Calculated properties

- Nd$_4$GaSbS$_9$ (space group Aea2): r2SCAN shifted to the HSE06 gap refractive index n$_a$ at 589 nm 2.91, n$_b$(589 nm) 2.81, index of refraction along c at a wavelength of 589 nm 2.74
- NaAgHgSiSeTe$_3$ (space group P1): PET-OMat-S (machine-learned potential) formation energy per atom -0.3 eV atom⁻¹
- TaSb$_2$(001)/ZnSe(100) interface: r2SCAN+rVV10 (remark: this method failed a lab check: work of separation) interfacial work of separation 1.22 J m⁻²
- La7Rh3 (space group P63mc): r2SCAN La root mean square displacement (1D RMSD) at 0 K 0.043 Å, Rh root mean square displacement (1D RMSD) at 0 K 0.051 Å